DFT results

Cu$_{2}$O(110) on cubic CdSe(110) by r2SCAN+rVV10 => work per unit area to separate the interface into two free surfaces 1.17 J/m2, minimum interfacial distance 2.27 Å, interface dipole -0.696 eV
VWRuPt (Pmmm) by DFT (r2SCAN) => CIELAB lightness 83, redness (a*) 0.00, color parameter b* 2, CIELAB chroma 2
Zr$_{2}$SiC (P6$_{3}$/mmc, No. 194), in the Zr$_{2}$GaC lattice by DFT (r2SCAN) => DOS near E$_{F}$ (about ±0.2 eV) 0.350 states/eV per atom
CsAgBe$_{2}$Cl$_{6}$ (C2/c, No. 15) by r2SCAN+rVV10 => n(Cs 5p) per atom summed over filled states 6.0, occupied Cs 5p band centre relative to the VBM -6.68 eV, n(Ag 4d) per atom summed over filled states 9.9, occupied Ag 4d band centre relative to the VBM -1.47 eV, n(Cl 3p) per atom summed over filled states 5.5, occupied Cl 3p band centre relative to the VBM -2.30 eV
AlGa$_{3}$S$_{4}$I$_{4}$ (Cm, No. 8) by rVV10 => ΔH$_{f}$ -0.89 eV per atom
chalcopyrite CuInS2 (I-42d), at 300 K by DFT (r2SCAN) => frequency below which phonons contribute 50% of κ$_{L}$ 36 cm⁻¹, frequency below which phonons contribute 90% of κ$_{L}$ 80 cm⁻¹
Zn$_{5}$GaAl$_{6}$ (P2/m, No. 10) by DFT (r2SCAN) => mean Zn Bader volume 16.6 Å³, mean Ga Bader volume 19.1 Å³, mean Al Bader volume 13.9 Å³
MnNiAl$_{12}$ (Amm2, No. 38) by DFT (r2SCAN) => net magnetic moment μ 0.00 Bohr magnetons per atom
Al2SnBr8 (C2/m) by r2SCAN+rVV10 => m$_{e}$* (3° from [100]) 0.97 m₀, electron m* at 3° relative to the a–b plane normal 1.4 m₀, electron m* (∥ b) 2.7 m₀
BN (Fmm2, No. 42), holes by r2SCAN+SOC => thermoelectric power at 900 K and a carrier density of 1e+18 cm⁻³ 721 μV/K, thermoelectric power at 900 K and a carrier density of 1e+19 cm⁻³ 523 μV/K, thermoelectric power at 900 K and a carrier density of 1e+20 cm⁻³ 328 μV/K, thermoelectric power at 900 K and a carrier density of 1e+21 cm⁻³ 158 μV/K
Ag2HgSnSe4 (Pmn21) by r2SCAN+rVV10 => calculated density 6.39 g/cc, energy relative to competing phases 13 meV per atom, cohesion energy 2.91 eV per atom, electronic density of states at the Fermi level N(E$_{F}$) 0.00 per eV per atom; vs measured: density 6.523 g/cm³ (orthorhombic, calculated from X-ray cell)
half-Heusler ZrIrSb, biaxial ε$_{∥}$ = -3.6%, (001) plane by PET-OMat-S+D3(BJ) (machine-learned potential) => ΔE vs. the undeformed cell 46.51 meV per atom, average in-plane normal stress (+ tensile, − compressive) -10.46 GPa
CaCuCl6 (R-3) by DFT (PBEsol) => calculated density 2.938 g/cc, nearest-neighbor distance averaged over all atoms 2.356 Å, cell length a 5.897 Å, unit-cell parameter c 17.81 Å, mean first-shell distance at the Cl site 2.297 Å
K$_{2}$Te$_{2}$O$_{5}$ (P2$_{1}$/c, No. 14) by DFT (r2SCAN) => average volume per atom 18.0 A^3/atom
SrIrIn$_{4}$ (Pmma, No. 51), neutral indium monovacancy, Wyck. 2f, frac. coords [0.25, 0.5, 0.06], In-rich regime by DFT (r2SCAN) => formation energy without structural relaxation 1.70 eV, ΔM$_{net}$ 0.0 μB
CH$_{8}$N$_{4}$O$_{4}$S (P-1, No. 2) by r2SCAN+rVV10 shifted to the HSE06 gap => absorption threshold for vertical transitions at α = 1 μm⁻¹ 7.07 eV, calculated energy difference ΔE (absorption onset minus band gap) 0.06 eV, absorption threshold for vertical transitions at α = 10 μm⁻¹ 7.08 eV, absorption coefficient at 589 nm from direct transitions 0.00 per μm, photovoltaic efficiency limit of a 0.5 μm film from direct optical transitions 0.0 %
SnSTe (P3m1, No. 156) by DFT (LDA) => DOS near E$_{F}$ (about ±0.2 eV) 0.341 states/eV per atom
BSiAsN4 (R3), on the lattice of BSiPN4 by HSE06+BSE => binding energy of the first direct exciton 1.042 eV, optical gap (lowest bright exciton) 5.256 eV, index of refraction at 589 nm (excitons included) 1.991
pyrochlore Tm$_{2}$Ti$_{2}$O$_{7}$, thulium monovacancy by r2SCAN with HSE06 band edges (remark: further charges may be stable; 4f levels left out) => (3+/2+) level relative to the valence band maximum 0.87 eV, (3+/2+) level's depth below the conduction band minimum 3.54 eV, (2+/3−) level relative to the valence band maximum 0.96 eV, (2+/3−) level's depth below the conduction band minimum 3.45 eV
GaCrV$_{3}$Se$_{8}$ (R3m, No. 160) by DFT (r2SCAN) => shear modulus G 34.7 GPa, E-modulus 87.4 GPa, Poisson ratio (ν) 0.26, calculated density 5.43 g/cc, bulk modulus under hydrostatic loading 60.6 GPa, Ranganathan–Ostoja-Starzewski anisotropy index 0.32
InTaTeO$_{5}$(TeO$_{3}$) (Pca2$_{1}$, No. 29) by DFT (r2SCAN) => m$_{e}$* along a 0.78 m₀, conduction-band effective mass along c 0.85 m₀, electron m* (∥ b) 1.1 m₀
Li$_{5}$MoO$_{5}$ (C2/m, No. 12) by DFT (r2SCAN) => site-averaged Mo spin moment (incl. induced contributions) 0.71 μB
NaCu4Cd2ZnGa4 (P4/mbm), (110) surface by DFT (r2SCAN) => workfunction 3.77 eV
AsS$_{2}$ (C2/m, No. 12) by r2SCAN+rVV10 => Bader partial charge averaged over As sites 0.90 e, Bader partial charge averaged over S sites -0.45 e
Ag3TaS4 (P-43m), P on S's site by r2SCAN+rVV10 with HSE06 band edges => (0/−) level relative to the valence band maximum 1.08 eV, (0/−) level's depth below the conduction band minimum 1.70 eV
Mg$_{6}$Tl$_{2}$N (Fm-3m, No. 225) by AM05 => average volume per atom 19.3 A^3/atom
AgZnCo$_{2}$F$_{8}$ (Cmmm, No. 65) by r2SCAN+U => ΔH$_{f}$ -2.14 eV per atom
Rb$_{2}$KFeOF$_{5}$ (I4mm, No. 107) by r2SCAN+U => electron effective mass m* 2.70 m₀
KCd$_{2}$F$_{5}$(100) surface (Immm, No. 71), t$_{film}$ = 7.0 Å by hybrid DFT (HSE06) => calculated minimum vertical band gap 5.404 eV
Rh$_{3}$Bi$_{2}$Te$_{2}$ (P2$_{1}$/c, No. 14) by DFT (r2SCAN) => mean Rh Bader volume 18.7 Å³, mean Bi Bader volume 25.1 Å³, mean Te Bader volume 26.6 Å³
KAuC$_{2}$(110) surface (P4/mmm, No. 123), t$_{film}$ = 9.0 Å by HSE12 => calculated band gap E$_{g}$ 3.18 eV
C$_{14}$H$_{12}$F$_{12}$I$_{2}$N$_{2}$ (P-1, No. 2) by r2SCAN+rVV10 => compression modulus 13 GPa